DFT results

| compound | space group | case | theory | E_vac − EF [eV] |
|---|---|---|---|---|
| W₂Nb | P-3m1 | (0001) surface, 11.0 Å film | MS-B86bl | 3.3 |
| NiPt₃ | - | thin (100)-oriented layer, about 8 Å thick, with Co for the outermost Ni | WC | 5.4 |